Task: estimate the r²SCAN+U result for CuF2 [Pnma, no. 62].
Answer: net magnetic moment μ 0.00 Bohr magnetons per atom

Q: What does r²SCAN+rVV10 give for Na3SrEu2Bi3 [Amm2, no. 38]?
A: The Vzz at the Sr nucleus is 4.32 ×10²¹ V/m², the EFG asymmetry parameter η at the Sr site is 0.22, the size of the Sr NMR quadrupolar coupling CQ is 31.9 MHz, the highest Sr NQR frequency is 5.29 MHz, the Vzz at the Eu nucleus is 9.26 ×10²¹ V/m² and the EFG asymmetry parameter η at the Eu site is 0.05.

Task: estimate the r2SCAN result for La3Ta2N5S2 [I4/mmm, no. 139].
Answer: cohesive energy per atom with spin-orbit coupling (SOC) 6.58 eV/atom

Q: What does r²SCAN+rVV10 give for NaZnSbS3 [P21/m]?
A: The electron occupation of the 3d subshell per zinc atom is 10, the band center ε_3d − E_VBM of occupied Zn states is -6.22 eV, the electron occupation of the 5s subshell per antimony atom is 1.9, the band center ε_5s − E_VBM of occupied Sb states is -7.91 eV, the electron occupation of the 5p subshell per antimony atom is 2.4 and the electron occupation of the 3p subshell per sulfur atom is 4.9.

Task: estimate the WC result for Zr2TiAg [P4/mmm, no. 123].
Answer: average DOS within approximately ±0.2 eV of the Fermi level 0.819 states/eV per atom and mean magnitude of the group velocity on the Fermi surface 2.635 10⁵ m/s

Task: estimate the r2SCAN result for Y5Rh2Te [I4/mcm, no. 140].
Answer: unscreened Drude plasma energy 2.00 eV, lowest principal unscreened plasma frequency 1.86 eV, position of the lowest plasmon resonance 12.44 eV, absorptance averaged over the solar spectrum in the opaque limit 47 %, T_vis of a 10 nm film 32 % and spectral width of the hyperbolic regime 0.00 eV

Task: estimate the r2SCAN result for KLi3PbO4 [P-1, no. 2].
Answer: electron effective mass me* at 21° to [1−10] 0.48 m₀, electron effective mass me* at 17° to [01−1] 0.57 m₀ and electron effective mass me* at 14° to [111] 0.61 m₀

Q: What does PBEsol give for Ti2W2CoPt3Si8 [C2/m] (at 16 GPa)?
A: The density is 10.97 g cm⁻³, the average nearest-neighbor distance ⟨dNN⟩ is 2.471 Å, the minimum first-shell distance around Pt is 2.561 Å, the longest Pt–neighbour distance in the first coordination sphere is 2.637 Å and the volume strain εV is -10.74 %.